Simulation summary

Within r2SCAN with HSE06 band edges, interstitial O in SrAs2O6 (P-31m) is found to have a (+2/+1) level relative to the valence band maximum of 1.07 eV, a (+2/+1) level's depth below the conduction band minimum of 4.52 eV, a (+1/0) level relative to the valence band maximum of 1.73 eV, a (+1/0) level's depth below the conduction band minimum of 3.86 eV, a (0/-2) level relative to the valence band maximum of 4.36 eV and a (0/-2) level's depth below the conduction band minimum of 1.24 eV.

Within DFT-r2SCAN, SrMg2As2O8 (R-3, rhombohedral) is found to have a mean atomic volume of 12.1 Å³/atom.